Computed values

formula; symmetry; functional; electron-phonon coupling constant λ
Al2YSrSi2; P63/mmc, No. 194; linear response in PBEsol; 0.33
SnAgRh2; Fm-3m, No. 225; linear response in PBEsol; 0.10
Al4ScCa; R-3m, No. 166; linear response in PBEsol; 0.32
BeYSi; P63/mmc, No. 194; linear response in PBEsol; 0.29
La5AcIn2; P4/mmm; linear response in PBEsol; 1.58
IrLaSi2P; I4mm, No. 107; linear response in r2SCAN; 0.53
AlGaCu; F-43m, No. 216; linear response in r2SCAN; 0.33
PtIrCsAs2; I-4m2, No. 119; linear response in PBEsol; 0.82
CuLi2Ge; F-43m, No. 216; linear response in PBEsol; 0.33
AuCu3-type Pd3Mg; -; linear response in PBEsol; 0.29
HgNb2Ti2; I4/mmm, No. 139; linear response in PBEsol; 0.52
NbZr2CN2; I4/mmm, No. 139; linear response in PBEsol; 0.62
PtGe2; Fm-3m; linear response in PBEsol; 0.70
Pb3InAu2; P-4m2, No. 115; linear response in PBEsol; 0.72
GaPd2Si; Fm-3m, No. 225; linear response in PBEsol; 0.81
NaZr2AsTe2; R-3m; linear response in PBEsol; 0.45